Task: estimate the HSE result for Fr2MnCl6 [Fm-3m] (remark: doubtful).
Answer: hole mass (harmonic mean over directions) 3.242 m_e

Q: What does mBEEF give for LiLaSTe [P3m1]?
A: The hole mass (harmonic mean over directions) is 0.635 m_e.

Task: estimate the LAK result for A-La<sub>2</sub>O<sub>3</sub> (remark: doubtful).
Answer: hole mass (harmonic mean over directions) 2.160 m_e

Task: estimate the mBEEF result for Zn<sub>2</sub>HgBeS<sub>4</sub> [R3m].
Answer: hole mass (harmonic mean over directions) 0.600 m_e